We ran DFT (r2SCAN) on Ca3Th2UN6 [C2/m] and found that its abs(m_spin) on U (SOC) is 0.84 Bohr magnetons.